Q: What does r2SCAN+rVV10 give for Sn(BF4)I (C2/m)?
A: The field gradient Vzz (Sn) is 19.6 ×10²¹ V/m², the field gradient's asymmetry (Sn) is 0.85, the field gradient Vzz (B) is -0.61 ×10²¹ V/m², the field gradient's asymmetry (B) is 0.64, the quadrupole coupling size (B) is 0.599 MHz and the highest NQR line (B) is 0.319 MHz.

Q: What does r2SCAN give for Ba3Si2N4 (Imma, no. 74)?
A: The field gradient Vzz (Si) is 1.90 ×10²¹ V/m² and the field gradient's asymmetry (Si) is 0.12.

Q: What does r2SCAN give for CaAg12 (I4/mmm, no. 139)?
A: The field gradient Vzz (Ca) is -0.04 ×10²¹ V/m², the field gradient's asymmetry (Ca) is 0.00, the quadrupole coupling size (Ca) is 0.040 MHz and the highest NQR line (Ca) is 0.008 MHz.

Task: estimate the r2SCAN+rVV10 result for Cs2UO2Cl4 (C2/m).
Answer: field gradient Vzz (O) 0.45 ×10²¹ V/m², field gradient's asymmetry (O) 1, quadrupole coupling size (O) 0.279 MHz, highest NQR line (O) 0.074 MHz, field gradient Vzz (Cl) -5.74 ×10²¹ V/m² and field gradient's asymmetry (Cl) 0.79

Task: estimate the r2SCAN result for YCo2Ga2B (P4/mmm, no. 123).
Answer: field gradient Vzz (Y) -3.70 ×10²¹ V/m², field gradient's asymmetry (Y) 0.00, field gradient Vzz (Co) 2.23 ×10²¹ V/m², field gradient's asymmetry (Co) 0.86, quadrupole coupling size (Co) 22.6 MHz and highest NQR line (Co) 4.46 MHz

Q: What does r2SCAN give for MgIrGa5 (P4/mmm, no. 123)?
A: The field gradient Vzz (Mg) is -1.76 ×10²¹ V/m², the field gradient's asymmetry (Mg) is 0.00, the quadrupole coupling size (Mg) is 8.46 MHz and the highest NQR line (Mg) is 2.54 MHz.

Q: What does r2SCAN give for Y2HfRh5Ga2 (P4/mbm, no. 127)?
A: The field gradient Vzz (Ga) is -2.57 ×10²¹ V/m², the field gradient's asymmetry (Ga) is 0.41, the quadrupole coupling size (Ga) is 10.6 MHz and the highest NQR line (Ga) is 5.46 MHz.

Task: estimate the r2SCAN result for Ta6FeRu (I4/mmm, no. 139).
Answer: field gradient Vzz (Fe) -4.82 ×10²¹ V/m², field gradient's asymmetry (Fe) 0.00, field gradient Vzz (Ru) -7.33 ×10²¹ V/m², field gradient's asymmetry (Ru) 0.00, quadrupole coupling size (Ru) 81.5 MHz and highest NQR line (Ru) 24.5 MHz

Task: estimate the r2SCAN+rVV10 result for YIn2Bi (P4/mmm, no. 123).
Answer: field gradient Vzz (Y) -0.45 ×10²¹ V/m², field gradient's asymmetry (Y) 0.00, field gradient Vzz (In) 11.1 ×10²¹ V/m², field gradient's asymmetry (In) 0.97, quadrupole coupling size (In) 206 MHz and highest NQR line (In) 31.6 MHz

Task: estimate the r2SCAN+U result for BaCuBe2F8 (C2/m, no. 12).
Answer: field gradient Vzz (Ba) -16.4 ×10²¹ V/m², field gradient's asymmetry (Ba) 0.35, quadrupole coupling size (Ba) 93.8 MHz, highest NQR line (Ba) 47.9 MHz, field gradient Vzz (Cu) 27.5 ×10²¹ V/m² and field gradient's asymmetry (Cu) 0.10